First-principles data

At the r2SCAN+U level, KV2F6 (P4/mmm) shows a formation energy per atom of -3.14 eV per atom. At the r2SCAN+rVV10 level, HfOBr (P4/nmm) shows a formation energy per atom of -2.29 eV per atom.